Compound	Symmetry	Case	Functional	Remark	Result
RbTlPbF4	I4mm	-	r2SCAN	-	mean Bader basin volume (Rb) 24.7 Å³; mean Bader basin volume (Tl) 30.6 Å³; mean Bader basin volume (Pb) 23.6 Å³; mean Bader basin volume (F) 16.2 Å³
orthorhombic Au-Ag-Sn compound AuAg4Sn	Amm2	-	PBEsol	-	density of states within about 0.2 eV of the Fermi level 0.255 states/eV per atom
La2MnIr3Ge4	P-4m2	-	r2SCAN	-	states at the Fermi level per eV per atom of its element (La 5d) 0.64; states at the Fermi level per eV per atom of its element (La 4f) 0.091; states at the Fermi level per eV per atom of its element (Mn 3d) 0.54; states at the Fermi level per eV per atom of its element (Ir 5d) 0.54; states at the Fermi level per eV per atom of its element (Ge 4s) 0.028; states at the Fermi level per eV per atom of its element (Ge 4p) 0.37
ZnTe0.244Se0.756	F-43m	substitutionally disordered alloy	HSE06	-	computed band gap 2.2 eV
amorphous Zr57Ta27Si10Nb6 oxide	-	-	r²SCAN+rVV10	a learned potential made the glass	harmonic heat capacity (100 K) 0.160 J/(g K); harmonic heat capacity (150 K) 0.246 J/(g K); harmonic heat capacity (200 K) 0.313 J/(g K); harmonic heat capacity (250 K) 0.364 J/(g K); harmonic heat capacity (300 K) 0.402 J/(g K); harmonic heat capacity (400 K) 0.452 J/(g K)
cubic CuNi2O4 (copper nickel oxide)	Fd-3m	-	r2SCAN	-	formation energy -1.0 eV per atom
orthorhombic Sr3CaO4 (strontium calcium oxide)	Cmmm	Ca vacancy defect (Vac_{Ca}), under the most favorable growth conditions for the defect	r²SCAN with HSE06 band edges	-	formation energy with Fermi level at valence band top (charge +2) 3.10 eV; formation energy with Fermi level at valence band top (charge -1) 3.83 eV; formation energy with Fermi level at valence band top (charge -2) 5.28 eV
Pmc21 ScAlN2(100) [wurtzite (11-20)] on Pnna BiNbO4(010)	-	-	r²SCAN+rVV10	-	work of separation 1.58 J/m²; shortest distance across 2.16 Å; interface dipole -0.11 eV
rhombohedral CuCoTe6 (copper cobalt telluride)	R-3	-	r2SCAN	-	states at Fermi level with spin-orbit coupling 0.54 per eV per atom
tetragonal LiSrN (lithium strontium nitride)	P4_2/mmc	(001) face, top layer a half layer of LiN, then Sr	r2SCAN	-	outer atoms move out from slab middle (Li) 0.65 Å; outer atoms move out from slab middle (N) -1.15 Å
YZrPt	P4/nmm	-	PET-OMat-S (machine-learned potential)	-	lowest optical phonon at the zone centre (negative if imaginary) 60.12 cm⁻¹
monoclinic MgAs2Se4	C2/m	-	r2SCAN	-	mean Bader basin volume (Mg) 6.3 Å³; mean Bader basin volume (As) 17.4 Å³; mean Bader basin volume (Se) 31.1 Å³
tetragonal Ag2CdO4 (silver cadmium oxide)	I4_1/amd	-	r²SCAN+SOC	-	valence spin splitting 0.00 meV; valence spin splitting coefficient α 0.00 eV Å; conduction spin splitting 0.00 meV; conduction spin splitting coefficient α 0.00 eV Å
orthorhombic C2H2Cl2Cu2N3	Pnna	-	r²SCAN+rVV10	-	electrons per atom (filled shells, Cu 3d) 9.5; band centre from the valence band top (filled shells, Cu 3d) -1.88 eV; electrons per atom (filled shells, C 2p) 2.5; band centre from the valence band top (filled shells, C 2p) -6.61 eV; electrons per atom (filled shells, N 2p) 3.6; band centre from the valence band top (filled shells, N 2p) -6.09 eV
monoclinic Y-Mg-Ag compound Y2Mg3Ag2	C2/m	-	r2SCAN	-	nearest neighbours (Mg–Ag) 2.77 Å; nearest neighbours (Y–Ag) 3.04 Å
HfNb3C4	Pm-3m	-	r2SCAN	-	lattice constant a 4.517 Å; density 9.106 g/cm³; mean distance to the nearest neighbour 2.258 Å